1. Rb2SrZn2S4 (space group C2/m): r²SCAN+rVV10 cell volume (18 atoms) 466.9 Å³
2. ScIn2Al (space group P4/mmm): r2SCAN volume of the conventional unit cell (4 atoms) 82.77 Å³